{"formula": "ErMoB4", "sg": "Pbam", "case": "(211) slab, Mo2B7 termination above Er2B", "xc": "r2SCAN meta-GGA", "remark": "4f levels left out", "direction-averaged surface stress (tensile positive) [N/m]": 2.1}
{"formula": "CaYCuS3", "sg": "Pnma", "xc": "r²SCAN shifted to the HSE06 gap", "long-wavelength limit of the optical refractive index n_∞": 2.57, "electronic part of the relative permittivity (ε_el)": 6.61, "real refractive index (589 nm)": 2.81, "long-wavelength Δn": 0.017, "optical birefringence at 589 nm": 0.103, "E_onset (direct absorption, α = 1/μm) [eV]": 2.27}
{"formula": "V2O3(SeO3)2", "sg": "P21/c", "case": "Ti on V's site, site 4e at 0.39 0.13 0.63, in the growth that favours it most", "xc": "r²SCAN+rVV10 with HSE06 band edges", "formation energy with the Fermi level at midgap [eV]": 1.66}
{"formula": "HfTi3S3Se5", "sg": "P3m1", "xc": "rVV10", "lowest zone-center optical phonon frequency (negative if imaginary) [cm-1]": 17.25}
{"formula": "Li2CdUS4", "sg": "P2/m", "xc": "r2SCAN meta-GGA", "μ_0M_s [T]": 0.15}
{"formula": "Rb2GeF6", "sg": "P-3m1", "xc": "r2SCAN meta-GGA", "specific heat c_v at 298 K [J g⁻¹ K⁻¹]": 0.531}
{"formula": "amorphous Mg0.8Al0.2O1.1 on Si", "xc": "r²SCAN with hybrid band edges", "remark": "a learned potential made the glass; this method failed its lab check", "conduction band offset ΔE_c (positive if lower in Si) [eV]": 1.665, "valence band offset ΔE_v (positive if lower in Mg0.8Al0.2O1.1) [eV]": 3.286}
{"formula": "1L-MoSi2N4 supported on Tl(0001)", "xc": "r²SCAN+rVV10", "work of separation without relaxation [J/m^2]": 0.329, "interfacial separation d_int [Å]": 3.412, "work function Φ of the contact [eV]": 3.593, "vacuum level shift on adding the 2D layer [eV]": -0.050}